First-principles data

When an Al-on-Sc antisite in AlScLa2O6 (space group P2_1/c, #14) (in the growth limit that most favours this defect) is calculated with r2SCAN with HSE06 band edges, the E_form at the VBM (q = +2) is -0.65 eV.

When Mg on Al's site in Ba3Al3As5 (space group R-3c) (site 18e at 0.27 0 0.25, in the growth that favours it most) is calculated with r2SCAN+rVV10 with HSE06 band edges, the E_form at the VBM (q = +1) is 0.84 eV, the E_form at the VBM (q = 0) is 0.79 eV and the E_form at the VBM (q = -1) is 0.92 eV.

We ran r2SCAN with HSE06 band edges on Tl on Pb's site in Pb6B10O21 (space group P-1) (site 2i at 0.34 0.14 0.7, in the growth that favours it most) and found that its E_form at the VBM (q = +1) is -0.28 eV, its E_form at the VBM (q = 0) is 1.11 eV and its E_form at the VBM (q = -1) is 2.22 eV.

When interstitial Bi in Bi4Ti3O12 (space group Pc) (in the growth that favours it most) is calculated with r2SCAN with HSE06 band edges (remark: From another starting structure this defect rearranged the whole cell, so a lower form exists, its energies are upper limits, and its levels may be wrong), the E_form at the VBM (q = -1) is 9.69 eV.

We ran r2SCAN with HSE06 band edges on a C substitutional on P in Al3GaP4 (space group P-43m, #215) (in the growth limit that most favours this defect) and found that its E_form at the VBM (q = 0) is 2.26 eV and its E_form at the VBM (q = -1) is 2.38 eV.

When a Mg-on-Sn antisite in SnMg6O8 (space group Fm-3m, #225) (in the growth limit that most favours this defect) is calculated with r2SCAN with HSE06 band edges (remark: further charges may be stable; The perfect crystal gains by a distortion that a defect or a carrier set off in another calculation, so it is probably unstable at 0 K, and these numbers are for the undistorted form), the E_form at the VBM (q = -1) is 4.01 eV and the E_form at the VBM (q = -2) is 6.60 eV.

When H at an interstitial site in TiMg4N4 (space group P-1, #2) (in the growth limit that most favours this defect) is calculated with r2SCAN with HSE06 band edges, the E_form at the VBM (q = +1) is -1.12 eV and the E_form at the VBM (q = -1) is 2.97 eV.

When a La vacancy in Bi3LaTe6 (space group P2_1/m, #11) (in the growth limit that most favours this defect) is calculated with r2SCAN+rVV10 with HSE06 band edges (remark: further charges may be stable), the E_form at the VBM (q = +1) is 1.82 eV, the E_form at the VBM (q = -1) is 1.93 eV, the E_form at the VBM (q = -2) is 2.43 eV and the E_form at the VBM (q = -3) is 2.53 eV.